DFT results

According to revTPSS, L10 AuCu (P4/mmm) has a conventional cell volume of 28.35 Å³ and a number of atoms in the cell of 2.
At the PBE+U level, EuMn₄Al₈ (I4/mmm) shows a volume of the unit cell of 405.9 Å³ and a number of atoms in the cell of 26.
According to DFT (LDA), Pb₂HfZrO₆ (Fm3̄m) has a unit cell volume of 552.0 Å³, a number of formula units Z of 4 and a volume per atom of 13.80 Å³.
At the DFT (r2SCAN) level, BaPb₃S₄ (R3̄m) shows a unit cell volume (hexagonal axes) of 677.3 Å³ and a number of formula units Z of 3.
At the DFT-PBE level, EuGe2-type CaSi₂ shows a cell volume (3 atoms) of 64.70 Å³.
At the DFT (r2SCAN) level, LiMgPdSb (F4̄3m) shows a cell volume (16 atoms) of 284.5 Å³.
According to DFT (r2SCAN), ZrAl₈C₇ (R3̄m) has a cell volume (hexagonal axes) of 559.7 Å³ and a number of formula units Z of 3.
According to PET-OMat-S (machine-learned potential), Mg₇HgSe₆Te₂ (Amm2) has a unit cell volume of 933.7 Å³ and a number of formula units Z of 2.
At the DFT-PBE level, Pb2Sn2SeTe3 (P4/mmm) shows a unit cell volume of 263.9 Å³ and a number of atoms in the cell of 8.
According to r²SCAN+D3(BJ), Sc6MgZnO2 (Fm-3m) has a unit cell volume of 675.8 Å³, a number of atoms in the cell of 40 and a volume per atom of 16.89 Å³.
At the PET-OMat-S (machine-learned potential) level, Ag (Cmcm) shows a unit cell volume (4 atoms) of 75.02 Å³.
According to hybrid DFT (HSE06), Cu2SiS3 (Cmc21) has a volume of the unit cell of 428.6 Å³ and a number of formula units Z of 4.
According to r²SCAN+SOC, Ca₃In₆Bi₂Sb (C2/m) has a unit cell volume (Z = 2) of 666.9 Å³.
At the hybrid DFT (HSE06) level, MgInAlSe4 (I-4) shows a unit cell volume of 385.6 Å³ and a number of atoms in the cell of 14.
According to DFT-PBEsol, In₂S₃ (Pbcn) has a volume of the unit cell of 425.0 Å³ and a number of atoms in the cell of 20.
According to DFT-PBEsol, IrCo₂NiGa₄ (R3̄m) has a conventional cell volume (hexagonal axes) of 294.3 Å³ and a number of atoms in the cell of 24.